Simulation summary

C<sub>5</sub>H<sub>11</sub>IN<sub>2</sub>OS [P-1, triclinic] / r²SCAN+rVV10 / main component V<sub>zz</sub> of the EFG tensor at O: -14.4 ×10²¹ V/m² / quadrupole asymmetry parameter for oxygen: 0.79 / magnitude of the O quadrupole coupling constant: 8.92 MHz / highest-frequency O NQR line: 2.44 MHz / main component V<sub>zz</sub> of the EFG tensor at S: 18.8 ×10²¹ V/m² / quadrupole asymmetry parameter for sulfur: 0.78
YNaSeTe [I2<sub>1</sub>2<sub>1</sub>2<sub>1</sub>, orthorhombic], -1.6% equibiaxial strain in (001) / r2SCAN meta-GGA (remark: without LO-TO splitting) / ω<sub>max</sub>(Γ): 226 cm-1
Ga<sub>5</sub>B<sub>2</sub>As<sub>4</sub>Sb<sub>3</sub> [R3m, rhombohedral] / DFT-LDA (remark: doubtful: it includes the strain energy of another functional's geometry) / formation energy: 0.06 eV/atom
sodium plutonium bromide (Na2PuBr6) [Pnnm, orthorhombic] / r²SCAN+U / site-projected magnetic moment of Pu: 4.03 μ_B
Zn<sub>4</sub>KP<sub>3</sub> [R-3m, rhombohedral] / r2SCAN meta-GGA / B/G: 1.57 / compressional wave velocity: 5.05 km/s / shear wave velocity: 2.96 km/s / average speed of sound: 3.29 km/s / θ<sub>Debye</sub>: 361 K / minimum lattice thermal conductivity κ<sub>min</sub>: 0.83 W/m-K
Sc<sub>3</sub>Cu<sub>2</sub>CsTe<sub>6</sub> [C2/m, monoclinic], electron carriers / HSE06 with spin–orbit coupling / thermoelectric power (TEP) at 300 K with doping of 1e+18 per cubic centimetre: -523 μV K⁻¹ / thermoelectric power (TEP) at 300 K with doping of 1e+19 per cubic centimetre: -327 μV K⁻¹ / thermoelectric power (TEP) at 300 K with doping of 1e+20 per cubic centimetre: -153 μV K⁻¹ / thermoelectric power (TEP) at 300 K with doping of 1e+21 per cubic centimetre: -43 μV K⁻¹
Fe5Hg [Cmmm] / MACE-MPA-0 (machine-learned potential) / formation energy: 0.27 eV/atom
GaTi<sub>2</sub>N MAX phase(10-10) surface / r2SCAN meta-GGA / surface energy: 1.76 J m⁻²
Al2O3, K migration by the interstitial mechanism, θ-phase, charge +1 / CCSD(T) embedded in RPA+ (remark: this method missed its lab check) / [0 1 0] migration barrier: 0.77 eV
Rb2SnTe4 [Pnma], (101) surface / r2SCAN meta-GGA / surface energy: 0.16 J m⁻²
ordered NaGa<sub>0.5</sub>Al<sub>0.5</sub>O<sub>2</sub> [I-4, tetragonal] / r2SCAN meta-GGA / Ga 4s electron count per atom (filled states): 0.5 / VBM-referenced center of mass of the occupied Ga 4s partial DOS: -4.89 eV / Ga 4p electron count per atom (filled states): 0.9 / VBM-referenced center of mass of the occupied Ga 4p partial DOS: -2.69 eV / Al 3p electron count per atom (filled states): 0.7 / VBM-referenced center of mass of the occupied Al 3p partial DOS: -2.43 eV
RhTeCl [C2/m] / r²SCAN+rVV10 / root-mean-square displacement of Rh along one axis at 0 K: 0.036 Å / root-mean-square displacement of Te along one axis at 0 K: 0.035 Å / root-mean-square displacement of Cl along one axis at 0 K: 0.054 Å
RhPt6Zn [P4/mmm] / r2SCAN meta-GGA / density of states at the Fermi energy: 0.99 per eV per atom
HfZr2In [P4/mmm] / r2SCAN meta-GGA / Hf 5d contribution to N(E<sub>F</sub>) in states per eV per Hf atom: 0.56 / Zr 4d contribution to N(E<sub>F</sub>) in states per eV per Zr atom: 1.06 / In 5s contribution to N(E<sub>F</sub>) in states per eV per In atom: 0.059 / In 5p contribution to N(E<sub>F</sub>) in states per eV per In atom: 0.43
ZnPtIr<sub>2</sub>Sc<sub>4</sub> [R-3m, rhombohedral] / r2SCAN meta-GGA / hyperbolic bandwidth: 0.00 eV / avg. Im ε<sub>inter</sub> for λ from 800 to 2500 nm: 50
FeLa<sub>2</sub>BaO<sub>6</sub> [R-3, rhombohedral] / HSE03 / largest local magnetic moment (spin contribution): 2.085 μ_B